First-principles data

Compound & Symmetry & Theory & Result \\
\hline
Y16Sc3Al5O36 & P1 & DFT (PBEsol) & unit-cell volume (60 atoms) 827.7 Å³ \\
AuCu3-type Ga3Sc & - & SCAN & unit-cell volume (Z = 1) 67.41 Å³ \\
SrNi2Zn3 & P6/mmm & MS0 & unit-cell volume 97.72 Å³; number of formula units Z 1 \\
AgYOSe & R-3m, No. 166 & r2SCAN meta-GGA & unit-cell volume (hexagonal axes, 24 atoms) 447.5 Å³ \\
YCsTe4 & P4/nbm, No. 125 & r2SCAN+rVV10 & unit-cell volume 443.5 Å³; number of atoms in the cell 12; volume per atom 36.96 Å³ \\
AlCuPtAg & Pmmm, No. 47 & AM05 & unit-cell volume (Z = 1) 56.53 Å³ \\
Na3PO4 & R3c, No. 161 & r2SCAN meta-GGA & unit-cell volume (hexagonal axes) 602.4 Å³; number of formula units Z 6 \\
PtSrSi3 & Cmmm, No. 65 & r2SCAN meta-GGA & unit-cell volume (Z = 4) 394.2 Å³ \\